According to PBEsol+DMFT, MnPt₃ in P4/mmm, No. 123 (remark: not the ground state) has a largest local d moment surviving at long times in the paramagnet of 3.630 μ_B and a max. instantaneous d moment of 3.782 μ_B.
According to hybrid DFT (HSE06), NiAlIrO₆ in P-31c, No. 163 has a computed band gap in one spin channel of 0.73 eV.
According to DFT (r2SCAN), Sr₂Cu₆Sb₅ in I4/mmm, No. 139 has a distance between the nearest copper and antimony atoms of 2.61 Å and a distance between the nearest strontium and antimony atoms of 3.48 Å.
At the r2SCAN+rVV10 level, F-43m ZnTe(110) on I41/amd TiO2(101) shows a work per unit area to separate the interface into two free surfaces of 0.234 J/m^2, a shortest film–substrate distance of 2.84 Å and an interface dipole Δ of -0.283 eV.
At the DFT (r2SCAN) level, BaSrMgTaO6 in F-43m shows a density of states at the Fermi level with spin-orbit coupling of 0.42 per eV per atom.
According to DFT (r2SCAN), In₉O₈ in Fm-3m, No. 225 has a magnetic moment per atom of 0.00 Bohr magnetons per atom.
According to DFT (r2SCAN), Sc3Zr3In2 in Pmmm has an EFG Vzz (In) of 1.52 ×10²¹ V/m², an EFG asymmetry parameter η at the In site of 0.52, an absolute value of eQV_zz/h at the indium nucleus of 28.4 MHz and a highest nuclear quadrupole resonance frequency of indium of 4.63 MHz.
According to DFT (r2SCAN), TbPtSn in P-62m, No. 189 has a mean imaginary dielectric constant ε₂ due to interband transitions at wavelengths of 800 to 2500 nm of 17.
According to r2SCAN, for the best-conducting or the mean polarisation, Ba₂Ti₂O₅ in P4/mmm, No. 123 (remark: above a zero of ε1 at 0.52 eV that is too damped to count) has a lowest plasmon resonance energy (max-conductivity or avg. polarization) of 12.38 eV.
At the r2SCAN + spin-orbit coupling level, La₄O₄Se₃ in Amm2, No. 38 shows an electrical conductivity per relaxation time σ/τ of the undoped material at 900 K of 0.00035 ×10¹⁸ per Ω m s.
At the DFT (r2SCAN) level, RhRuS4 in P21/c (remark: metallic, and in good metals electrons carry most of the heat) shows a B/G of 1.80, a longitudinal sound velocity of 6.68 km/s, a shear sound velocity of 3.77 km/s, a vm of 4.19 km/s, a Debye temperature of 504 K and a minimal lattice thermal conductivity (k_min) of 1.3 W/(m K).
According to optB88-vdW, ZrRh3B in Pm-3m has a formation enthalpy of -0.72 eV atom⁻¹.